First-principles data

At the r²SCAN level, CaYPt4Sn2 (P-6m2) shows a formation energy of -0.95 eV per atom.

According to HSE06 + SOC, holes in AgGa2AsSe2 (I-4m2) has a thermoelectric power at 300 K and a carrier density of 1e+18 cm⁻³ of 423 uV/K, a thermoelectric power at 300 K and a carrier density of 1e+19 cm⁻³ of 254 uV/K, a thermoelectric power at 300 K and a carrier density of 1e+20 cm⁻³ of 137 uV/K and a thermoelectric power at 300 K and a carrier density of 1e+21 cm⁻³ of 49 uV/K.

At the r2SCAN+rVV10 level, Fm-3m BaS(100) on P-3m1 CaCd2Sb2(10-11) shows a work of separation (WoS) of 0.591 J m⁻², a shortest interfacial contact distance of 2.64 angstrom and an interfacial dipole energy of -1.43 eV.

According to DD-RSH-CAM, C vacancy in Ho2Si4CN6 (P21/c) (remark: further charges may be stable; 4f levels left out) has a (+4/+2) charge transition level above the VBM of 0.77 eV, a (+4/+2) charge transition level below the CBM of 4.24 eV, a (+2/0) charge transition level above the VBM of 2.67 eV, a (+2/0) charge transition level below the CBM of 2.33 eV, a (0/-1) charge transition level above the VBM of 3.78 eV and a (0/-1) charge transition level below the CBM of 1.23 eV.

According to HSE, cubic MnNi₇ (Fm-3m, No. 225) (at a pressure of 16 GPa) has a volume per atom of 10.4 Å3/atom.

At the GGA-PBEsol level, Hf2RuPdP2 (P-4m2) shows an incompressibility of 172 GPa.

According to r²SCAN, tetragonal BCNiZr (P4/nmm, No. 129) has an absorptive part of the interband relative permittivity at 0.5 eV of 27, an absorptive part of the interband relative permittivity at 0.75 eV of 16, an absorptive part of the interband relative permittivity at 1 eV of 22, an absorptive part of the interband relative permittivity at 1.25 eV of 30, an absorptive part of the interband relative permittivity at 1.5 eV of 24 and an absorptive part of the interband relative permittivity at 2 eV of 15.

At the HSE level, monoclinic Cl₅InMnPb (C2/c, No. 15) shows a largest magnitude of the magnetisation integrated over one Mn-centred atomic sphere of 4.35 μB.

According to r²SCAN, rhombohedral Al₄Co₄Ge₃Mg₄MnO₂₄ (R-3, No. 148) has a formation energy of -2.28 eV per atom.

At the HSE06 + SOC level, rhombohedral As₂Te₃ shows an undoped Seebeck coefficient at 300 K of -163 uV/K, an undoped Seebeck coefficient at 600 K of -95 uV/K and an undoped Seebeck coefficient at 900 K of -82 uV/K.

At the r2SCAN+rVV10 level, orthorhombic CdFr₂MgNd₂Po₆ (Amm2, No. 38) (remark: 4f moments left out) shows a net spin moment of 0.00 μB per atom.

According to r²SCAN, tetragonal ZnZr₂ (I4/mcm, No. 140) has a number of electrons outside the atoms per formula unit of 0.09.

At the r2SCAN+rVV10 level, orthorhombic Ga₂GeS₆Sn (Fdd2, No. 43) shows a main component V_zz of the EFG tensor at Sn of 7.31 ×10²¹ V/m² and an electric field gradient asymmetry η at the tin nucleus of 0.76.

At the HSE level, trigonal As₄Ba₃Cd₂Cu₂ (P-3m1, No. 164) (remark: without LO-TO splitting) shows a highest phonon wavenumber at q = 0 (without LO–TO splitting) of 174 cm^-1.

At the TASK level, tetragonal ordered Hg₀.₇₅Zn₀.₂₅Te (I-42m, No. 121) shows a computed direct–fundamental bandgap difference (TASK) of 0.00 eV.

At the r²SCAN level, perovskite EuO₃Sc shows a Pugh's ratio B/G of 2.01, a longitudinal elastic wave velocity (v_l) of 6.62 km s⁻¹, a transverse speed of sound of 3.62 km s⁻¹, an average acoustic velocity of 4.04 km s⁻¹, a T_Debye of 517 K and a κ_min of 1.4 W m⁻¹ K⁻¹.